Compound	Symmetry	Method	Remark	Result
TaSi5C4Ge2	P3m1	r2SCAN-L	-	unit cell volume (Z = 1) 164.7 Å³
LaCu	Pnma	r²SCAN	-	unit cell volume 197.4 Å³; number of formula units Z 4; volume per atom 24.67 Å³
BaHf₂O₆Sn	Pmm2	GGA-PBEsol	-	unit cell volume (Z = 1) 141.4 Å³
Y2MnFe3Al4C2	Fmmm	GGA-PBEsol	-	unit cell volume (Z = 4) 645.0 Å³
CoCu₂InPd	P3m1	PET-OMat-S (machine-learned potential)	not the ground state	unit cell volume (Z = 1) 77.30 Å³
C₂₁H₁₅ClO₂S	P1̄	r2SCAN+rVV10	-	unit cell volume (80 atoms) 801.6 Å³
LuB2C2	P4/mbm	GGA-PBEsol	-	unit cell volume 95.08 Å³; number of atoms in the cell 10
BeCaSi	P6̄m2	r2SCAN+rVV10	-	unit cell volume 56.85 Å³; number of formula units Z 1; volume per atom 18.95 Å³
Sn2(BF4)F3	Ima2	r2SCAN+rVV10	-	unit cell volume (40 atoms) 610.8 Å³
AsCsF₆	R3̄m	r²SCAN	-	unit cell volume (hexagonal axes, 24 atoms) 420.5 Å³
As₂CaPd₂	I4/mmm	r²SCAN	-	unit cell volume (10 atoms) 189.1 Å³
CO2	P42/mnm	LDA	-	unit cell volume 74.05 Å³; number of formula units Z 2